First-principles data

AcLaLi4K2As4 [#12] (+1% biaxial strain in the (001) plane) was studied in PBEsol, where its lowest optical phonon at the zone centre (negative if imaginary) equals 65.79 cm⁻¹.
TiAg2BeS4 [#121] was studied in HSE06, where its lowest optical phonon at the zone centre (negative if imaginary) equals 52.51 cm⁻¹.
Ag2CuSiTe4 [I-42m] (+3% uniaxial strain along [001], other dimensions held) was studied in r²SCAN, where its lowest optical phonon at the zone centre (negative if imaginary) equals 48.09 cm⁻¹.
Within rVV10, C10H2I2O2S2 [#14] (at 3 GPa) is found to have a lowest optical phonon at the zone centre (negative if imaginary) of 12.00 cm⁻¹.
Hf2Ti2BiSb [I4mm] was studied in HSE06, where its lowest optical phonon at the zone centre (negative if imaginary) equals 68.26 cm⁻¹.
GeSi7 [#8] was studied in r²SCAN, where its lowest optical phonon at the zone centre (negative if imaginary) equals 102.6 cm⁻¹.
Within r²SCAN, FePdOTe [#129] (-1% uniaxial strain along [110]) (remark: doubtful: it relaxed to a cell whose proportions differ from the given one's by over 8%) is found to have a lowest optical phonon at the zone centre (negative if imaginary) of 39.48 cm⁻¹.
Within HSE06, RbCs2PF6 [#225] is found to have a lowest optical phonon at the zone centre (negative if imaginary) of -233.0 cm⁻¹.
WNbVC3 [#107] (+1.5% uniaxial strain along [100], other dimensions held) was studied in PET-MAD-S 1.6 (machine-learned potential), where its lowest optical phonon at the zone centre (negative if imaginary) equals 51.49 cm⁻¹.
Within HSE12, SnCd7 [#225] is found to have a lowest optical phonon at the zone centre (negative if imaginary) of 40.06 cm⁻¹.
Within r²SCAN, CuCrTe4 [#10] is found to have a lowest optical phonon at the zone centre (negative if imaginary) of 50.59 cm⁻¹.
LiSi2Sb3 [#44] was studied in HISS, where its lowest optical phonon at the zone centre (negative if imaginary) equals 27.07 cm⁻¹.
Mn2CoFe3 [#123] (at 2.5 GPa) was studied in PBEsol (remark: doubtful), where its lowest optical phonon at the zone centre (negative if imaginary) equals 129.4 cm⁻¹.
Within r²SCAN, CdZnBr4 [#17] is found to have a lowest optical phonon at the zone centre (negative if imaginary) of 26.28 cm⁻¹, a mean electronic relative permittivity of 3.281 and a long-wavelength refractive index (mean over directions) of 1.811.
CuAlSnSe4 [I-4] (+2% biaxial strain in the (001) plane, other dimensions held) was studied in LDA, where its lowest optical phonon at the zone centre (negative if imaginary) equals 66.47 cm⁻¹.
Within PBE0+SOC, Zn2TiPbO6 [R3] is found to have a lowest optical phonon at the zone centre (negative if imaginary) of 102.3 cm⁻¹.